Calculated properties

Y2Ir5InSi2 [P4/mbm] was studied in DFT (r2SCAN), where its density of states at the Fermi level equals 0.29 per eV per atom.